## 1T-palladium diselenide, [0001], [11̄00] shear strain component = +2.4%
r²SCAN results
average DOS within approximately ±0.2 eV of the Fermi level: 0.374 states/eV per atom
average v_F: 4.994 10⁵ m/s
strain energy per atom: 0.576 meV per atom
shear component of the stress tensor: 0.345 GPa